Crystal  Symmetry  Theory  Result
La₃Pt₂  R-3  r2SCAN meta-GGA  partial DOS of La 5d states at EF per eV and La atom 1.05; partial DOS of La 4f states at EF per eV and La atom 0.11; partial DOS of Pt 5d states at EF per eV and Pt atom 0.12
In₂Sn₂Bi₃  Cmmm  r2SCAN+rVV10  partial DOS of In 5s states at EF per eV and In atom 0.19; partial DOS of In 5p states at EF per eV and In atom 0.33; partial DOS of Sn 5s states at EF per eV and Sn atom 0.096; partial DOS of Sn 5p states at EF per eV and Sn atom 0.51; partial DOS of Bi 6s states at EF per eV and Bi atom 0.050; partial DOS of Bi 6p states at EF per eV and Bi atom 0.52